{"compound": "YCu", "space_group": "Pm-3m", "method": "r²SCAN", "cell volume V [Å³]": 41.49, "number of atoms in the cell": 2}
{"compound": "PdHgBa2O4", "space_group": "P4/mmm", "method": "r²SCAN+rVV10", "cell volume V [Å³]": 152.6, "number of formula units Z": 1}